Simulation summary

When BiMg₄AsN₆ [Cm, monoclinic] is calculated with PET-OMat-S+D3(BJ) (machine-learned potential), the wavenumber of the lowest-lying optical phonon at the Brillouin zone centre (negative if imaginary) is 127.4 cm^-1. When PbNi₃ [Pm-3m, cubic] is calculated with EAM (force field), the wavenumber of the lowest-lying optical phonon at the Brillouin zone centre (negative if imaginary) is 26.29 cm^-1. We ran r2SCAN on InSrNaF₆ [P312, trigonal] (at 7.5 GPa) and found that its wavenumber of the lowest-lying optical phonon at the Brillouin zone centre (negative if imaginary) is -73.01 cm^-1, its mean high-frequency relative permittivity is 2.098, its static refractive index n(0) averaged over directions is 1.448 and its optical anisotropy Δn (ne − no) is -0.018. When TlRbSb₂S₄ [C2, monoclinic] is calculated with SG4, the wavenumber of the lowest-lying optical phonon at the Brillouin zone centre (negative if imaginary) is 24.24 cm^-1. When Nb₃W₄ [I4/mmm, tetragonal] is calculated with HSE06, the wavenumber of the lowest-lying optical phonon at the Brillouin zone centre (negative if imaginary) is 63.00 cm^-1. We ran r2SCAN on monoclinic HfO2 [P21/c] (-2.4% uniaxial strain along [100]) and found that its wavenumber of the lowest-lying optical phonon at the Brillouin zone centre (negative if imaginary) is 132.7 cm^-1, its average lattice thermal conductivity at 300 K is 13.69 W/(m·K) and its isotropic average of the lattice thermal conductivity tensor at 300 K in the absence of isotopic disorder is 13.74 W/(m·K). As measured, unstrained HfO2 (monoclinic, P21/c) has a thermal conductivity of 1.14 W/(m K). When lanthanum niobate [Cmc2₁, orthorhombic] is calculated with r2SCAN, the wavenumber of the lowest-lying optical phonon at the Brillouin zone centre (negative if imaginary) is 20.19 cm^-1, the mean high-frequency relative permittivity is 5.006 and the static refractive index n(0) averaged over directions is 2.237. In experiments on LaNbO4 (fergusonite, C2/c), the refractive index is 2.094 (single crystal, middle principal value). We ran AM05 on lithium indium sulfide [P3m1, trigonal] and found that its wavenumber of the lowest-lying optical phonon at the Brillouin zone centre (negative if imaginary) is 108.6 cm^-1. When ZrAg₃KSe₄ [P-43m, cubic] is calculated with AM05, the wavenumber of the lowest-lying optical phonon at the Brillouin zone centre (negative if imaginary) is 42.02 cm^-1. We ran r2SCAN on Sn₅Ge₂Si₃ [R3m, rhombohedral] and found that its wavenumber of the lowest-lying optical phonon at the Brillouin zone centre (negative if imaginary) is 31.01 cm^-1. We ran PBEsol on Ir2SnPb3 [Pn-3m] and found that its wavenumber of the lowest-lying optical phonon at the Brillouin zone centre (negative if imaginary) is 48.12 cm^-1. When Cd₂RbBO₃Br₂ [R32, rhombohedral] (on the lattice of RbZn2BO3Br2) is calculated with PBEsol, the wavenumber of the lowest-lying optical phonon at the Brillouin zone centre (negative if imaginary) is -63.69 cm^-1, the mean high-frequency relative permittivity is 2.922, the static refractive index n(0) averaged over directions is 1.709 and the optical anisotropy Δn (ne − no) is 0.065.